Computed values

| Compound | Symmetry | Case | Method | Result |
|---|---|---|---|---|
| orthorhombic Sr2TmNbO6 | Imm2 | 1s core orbital of oxygen, reference: IrO2, in space group 136 | r2SCAN | core-level-to-VBM binding energy difference 527.77 eV; shift in binding energy -2.23 eV; ΔBE (initial-state contribution) -3.68 eV; final-state contribution to the core-level shift 1.44 eV |
| rhombohedral antimony telluride | - | 3d core orbital of tellurium, reference: NiTe2, in space group 164 | r2SCAN | core-level-to-VBM binding energy difference 572.55 eV; shift in binding energy -0.07 eV; ΔBE (initial-state contribution) -0.30 eV; final-state contribution to the core-level shift 0.24 eV |
| monoclinic silver antimony sulfide | C2/c | 2p3/2 core orbital of sulfur | HSE06 | core-level-to-VBM binding energy difference 160.51 eV |
| tetragonal Sr4Ti3O10 | I4/mmm | 2p core orbital of titanium, reference: titanium, in space group 194 | r2SCAN | core-level-to-VBM binding energy difference 455.38 eV; shift in binding energy 1.58 eV; ΔBE (initial-state contribution) -0.24 eV; final-state contribution to the core-level shift 1.81 eV |
| triclinic La2W2O9 | P-1 | 1s core orbital of oxygen | HSE06 | core-level-to-VBM binding energy difference 526.66 eV |
| rhombohedral Te2Se | R3m | 3d core orbital of selenium, reference: 2H-NbSe2, in space group 194 | r2SCAN | core-level-to-VBM binding energy difference 53.08 eV; shift in binding energy -0.02 eV; ΔBE (initial-state contribution) 0.28 eV; final-state contribution to the core-level shift -0.30 eV |
| MgCdTe2 | R3m | Cd 3d core level, reference: cadmium, in space group 194 | r2SCAN | core-level-to-VBM binding energy difference 404.48 eV; shift in binding energy -0.72 eV; ΔBE (initial-state contribution) -1.61 eV; final-state contribution to the core-level shift 0.90 eV |
| orthorhombic Al4CO4 (aluminum tetraoxycarbide) | Cmc21 | 1s core orbital of oxygen | HSE06 | core-level-to-VBM binding energy difference 528.29 eV |